NbMoCN in P4/mmm was studied in DFT-r2SCAN, where its unit-cell volume equals 42.39 Å³ and its number of formula units Z equals 1.

PbZn6S6Se in R3m was studied in DFT-r2SCAN, where its unit-cell volume (hexagonal axes) equals 911.6 Å³ and its number of formula units Z equals 3.

VRuZr2N4 in P3m1 was studied in TPSS, where its conventional cell volume (8 atoms) equals 86.59 Å³.

Zn3SSe2 in I-4m2 was studied in DFT-PBEsol, where its unit cell volume equals 255.7 Å³, its number of atoms in the cell equals 12 and its volume per atom equals 21.31 Å³.

Mg2CdZn2Se5 in Imm2 was studied in DFT-r2SCAN, where its cell volume V equals 506.2 Å³ and its number of formula units Z equals 2.

Sn2AgLu in P4/mmm was studied in DFT-r2SCAN, where its volume of the conventional unit cell equals 90.60 Å³, its number of formula units Z equals 1 and its volume per atom equals 22.65 Å³.

VSiCSn in R3m was studied in rev-vdW-DF2, where its volume of the conventional unit cell (hexagonal axes, Z = 6) equals 391.7 Å³.

Within vdW-DF2, Zn2Pt2La in I4/mmm is found to have a cell volume of 213.6 Å³ and a number of formula units Z of 2.

Within DFT-r2SCAN, ternary skutterudite Ge3Ir2Se3 in R-3 is found to have a unit-cell volume (hexagonal axes) of 1915 Å³ and a number of atoms in the cell of 96.

TcPt3O6 in Cmmm was studied in PET-MAD-S 1.6 (machine-learned potential) (remark: doubtful: it relaxed to a cell whose proportions differ from the given one's by over 8%), where its unit-cell volume (Z = 2) equals 226.3 Å³.

Within DFT-r2SCAN, ThPO4F in Pnma is found to have a unit-cell volume (Z = 4) of 406.6 Å³ and a volume per atom of 14.52 Å³.

Ni3CuAl2 in P4/mmm was studied in MACE-MPA-0 (machine-learned potential), where its conventional cell volume (Z = 1) equals 70.79 Å³.

Na2MgC2O6 in R-3 was studied in MACE-MPA-0 (machine-learned potential), where its volume of the conventional unit cell (hexagonal axes) equals 363.2 Å³ and its number of atoms in the cell equals 33.

Within DFT-r2SCAN, CaMgCu2As2 in P-3m1 is found to have a conventional cell volume (6 atoms) of 108.5 Å³.

Within DFT-PBEsol, ZnTe (zinc telluride) in P6_422 is found to have a cell volume V of 150.9 Å³, a number of formula units Z of 3 and a volume per atom of 25.15 Å³.

Within r2SCAN+U, CoLa2CaO6 in P2_1/c is found to have a unit cell volume of 257.4 Å³, a number of atoms in the cell of 20 and a volume per atom of 12.87 Å³.